DFT results

Calculations on niobium arsenide (NbAs) (I4$_{1}$md, no. 109) with r²SCAN yield a vib. entropy (50 K) of 2.4 J/(mol K), a vib. entropy (100 K) of 13.6 J/(mol K), a vib. entropy (200 K) of 37.4 J/(mol K), a vib. entropy (298 K) of 55.0 J/(mol K), a vib. entropy (600 K) of 88.2 J/(mol K) and a vib. entropy (1000 K) of 113.4 J/(mol K). Calculations on Hf4TiC5 (I4/m) with r²SCAN yield a vib. entropy (50 K) of 9 J/(mol K), a vib. entropy (100 K) of 45 J/(mol K), a vib. entropy (200 K) of 121 J/(mol K), a vib. entropy (298 K) of 187 J/(mol K), a vib. entropy (600 K) of 335 J/(mol K) and a vib. entropy (1000 K) of 456 J/(mol K). Calculations on La3Au3Bi4 (I-43d) with r2SCAN+rVV10 yield a vib. entropy (50 K) of 97 J/(mol K), a vib. entropy (100 K) of 228 J/(mol K), a vib. entropy (200 K) of 388 J/(mol K), a vib. entropy (298 K) of 485 J/(mol K), a vib. entropy (600 K) of 658 J/(mol K) and a vib. entropy (1000 K) of 785 J/(mol K). Calculations on KGa(SO4)2 (C2/m) with r²SCAN yield a vib. entropy (50 K) of 20 J/(mol K), a vib. entropy (100 K) of 65 J/(mol K), a vib. entropy (200 K) of 150 J/(mol K), a vib. entropy (298 K) of 220 J/(mol K), a vib. entropy (600 K) of 379 J/(mol K) and a vib. entropy (1000 K) of 517 J/(mol K). With r²SCAN, we obtain for HfN$_{3}$P (C2/c, no. 15) a vib. entropy (50 K) of 5.0 J/(mol K), a vib. entropy (100 K) of 17.5 J/(mol K), a vib. entropy (200 K) of 45.5 J/(mol K), a vib. entropy (298 K) of 72.5 J/(mol K), a vib. entropy (600 K) of 138.5 J/(mol K) and a vib. entropy (1000 K) of 196.0 J/(mol K). With r²SCAN, we obtain for magnesium orthovanadate (Mg3V2O8) (R-3m, no. 166) a vib. entropy (50 K) of 5 J/(mol K), a vib. entropy (100 K) of 34 J/(mol K), a vib. entropy (200 K) of 120 J/(mol K), a vib. entropy (298 K) of 202 J/(mol K), a vib. entropy (600 K) of 387 J/(mol K) and a vib. entropy (1000 K) of 542 J/(mol K). With r²SCAN, we obtain for BaC$_{2}$O$_{6}$Sr (C2/c, no. 15) a vib. entropy (50 K) of 21 J/(mol K), a vib. entropy (100 K) of 71 J/(mol K), a vib. entropy (200 K) of 154 J/(mol K), a vib. entropy (298 K) of 215 J/(mol K), a vib. entropy (600 K) of 346 J/(mol K) and a vib. entropy (1000 K) of 459 J/(mol K). With r²SCAN, we obtain for CsCl-type RhYb a vib. entropy (50 K) of 12.2 J/(mol K), a vib. entropy (100 K) of 35.2 J/(mol K), a vib. entropy (200 K) of 66.2 J/(mol K), a vib. entropy (298 K) of 85.4 J/(mol K), a vib. entropy (600 K) of 119.8 J/(mol K) and a vib. entropy (1000 K) of 145.2 J/(mol K). With r²SCAN, we obtain for Ag$_{2}$MgS$_{4}$Sn (I-4, no. 82) a vib. entropy (50 K) of 54.4 J/(mol K), a vib. entropy (100 K) of 116.8 J/(mol K), a vib. entropy (200 K) of 216.0 J/(mol K), a vib. entropy (298 K) of 285.6 J/(mol K), a vib. entropy (600 K) of 418.4 J/(mol K) and a vib. entropy (1000 K) of 519.2 J/(mol K). Calculations on ordered Ba$_{0.25}$Sr$_{0.75}$F$_{2}$ (Pm-3m, no. 221) with r²SCAN yield a vib. entropy (50 K) of 6.0 J/(mol K), a vib. entropy (100 K) of 23.7 J/(mol K), a vib. entropy (200 K) of 59.4 J/(mol K), a vib. entropy (298 K) of 85.5 J/(mol K), a vib. entropy (600 K) of 135.3 J/(mol K) and a vib. entropy (1000 K) of 172.8 J/(mol K). Calculations on B$_{2}$MnO$_{6}$Si (R-3, no. 148) with r2SCAN+U yield a vib. entropy (50 K) of 3 J/(mol K), a vib. entropy (100 K) of 18 J/(mol K), a vib. entropy (200 K) of 64 J/(mol K), a vib. entropy (298 K) of 112 J/(mol K), a vib. entropy (600 K) of 236 J/(mol K) and a vib. entropy (1000 K) of 348 J/(mol K). Calculations on lithium iodate (LiIO3) (P4$_{2}$/n, no. 86) with r²SCAN yield a vib. entropy (50 K) of 15.0 J/(mol K), a vib. entropy (100 K) of 38.5 J/(mol K), a vib. entropy (200 K) of 80.0 J/(mol K), a vib. entropy (298 K) of 114.0 J/(mol K), a vib. entropy (600 K) of 187.5 J/(mol K) and a vib. entropy (1000 K) of 248.0 J/(mol K).